{"compound": "GaGeS", "space_group": "R-3m, rhombohedral", "system": "p-type transport", "method": "HSE06 + spin-orbit coupling", "Seebeck coefficient α for a doping density of 1e+18/cm³ at room temperature [uV/K]": 398, "Seebeck coefficient α for a doping density of 1e+19/cm³ at room temperature [uV/K]": 203, "Seebeck coefficient α for a doping density of 1e+20/cm³ at room temperature [uV/K]": 53}
{"compound": "YTa3N6", "space_group": "P21/m", "system": "holes", "method": "HSE06 + spin-orbit coupling", "Seebeck coefficient α for a doping density of 1e+18/cm³ at room temperature [uV/K]": 452, "Seebeck coefficient α for a doping density of 1e+19/cm³ at room temperature [uV/K]": 264, "Seebeck coefficient α for a doping density of 1e+20/cm³ at room temperature [uV/K]": 127, "Seebeck coefficient α for a doping density of 1e+21/cm³ at room temperature [uV/K]": 48}
{"compound": "TbAuGe", "space_group": "P63mc", "system": "electrons", "method": "r2SCAN + spin-orbit coupling", "remark": "The undoped crystal's own electrons and holes change the coefficient by 10 μV/K or more up to 10²¹ per cm³ at 300 K, up to 10²¹ at 600 K and up to 10²¹ at 900 K, and the second set's often at heavier doping and lower temperature too. Those values hang on the overlap, and on giving electrons and holes the same relaxation time. r2SCAN can close a real gap. In the DFT code and without spin-orbit coupling, HSE06 gives these bands no gap", "Seebeck coefficient α for a doping density of 1e+18/cm³ at room temperature [uV/K]": -32, "Seebeck coefficient α for a doping density of 1e+19/cm³ at room temperature [uV/K]": -34, "Seebeck coefficient α for a doping density of 1e+20/cm³ at room temperature [uV/K]": -45, "Seebeck coefficient α for a doping density of 1e+21/cm³ at room temperature [uV/K]": -64}
{"compound": "Rb4H4Te2O10·10H2O", "space_group": "P-1, triclinic", "system": "electron carriers", "method": "r2SCAN + spin-orbit coupling", "Seebeck coefficient α for a doping density of 1e+18/cm³ at room temperature [uV/K]": -468, "Seebeck coefficient α for a doping density of 1e+19/cm³ at room temperature [uV/K]": -273, "Seebeck coefficient α for a doping density of 1e+20/cm³ at room temperature [uV/K]": -108, "Seebeck coefficient α for a doping density of 1e+21/cm³ at room temperature [uV/K]": -23}
{"compound": "InGa3O6", "space_group": "P-1, triclinic", "system": "electron carriers", "method": "r2SCAN + spin-orbit coupling", "Seebeck coefficient α for a doping density of 1e+18/cm³ at room temperature [uV/K]": -315, "Seebeck coefficient α for a doping density of 1e+19/cm³ at room temperature [uV/K]": -137, "Seebeck coefficient α for a doping density of 1e+20/cm³ at room temperature [uV/K]": -36}
{"compound": "gamma-selenium dioxide", "system": "p-type transport", "method": "r2SCAN + spin-orbit coupling", "Seebeck coefficient α for a doping density of 1e+18/cm³ at room temperature [uV/K]": 692, "Seebeck coefficient α for a doping density of 1e+19/cm³ at room temperature [uV/K]": 494, "Seebeck coefficient α for a doping density of 1e+20/cm³ at room temperature [uV/K]": 299, "Seebeck coefficient α for a doping density of 1e+21/cm³ at room temperature [uV/K]": 126}
{"compound": "Na2Mg2RuH8", "space_group": "Pbam, orthorhombic", "system": "electron carriers", "method": "r2SCAN + spin-orbit coupling", "Seebeck coefficient α for a doping density of 1e+18/cm³ at room temperature [uV/K]": -579, "Seebeck coefficient α for a doping density of 1e+19/cm³ at room temperature [uV/K]": -381, "Seebeck coefficient α for a doping density of 1e+20/cm³ at room temperature [uV/K]": -184, "Seebeck coefficient α for a doping density of 1e+21/cm³ at room temperature [uV/K]": -42}
{"compound": "Sr3CaTe4", "space_group": "Cmmm, orthorhombic", "system": "electron carriers", "method": "r2SCAN + spin-orbit coupling", "Seebeck coefficient α for a doping density of 1e+18/cm³ at room temperature [uV/K]": -484, "Seebeck coefficient α for a doping density of 1e+19/cm³ at room temperature [uV/K]": -289, "Seebeck coefficient α for a doping density of 1e+20/cm³ at room temperature [uV/K]": -116, "Seebeck coefficient α for a doping density of 1e+21/cm³ at room temperature [uV/K]": -29}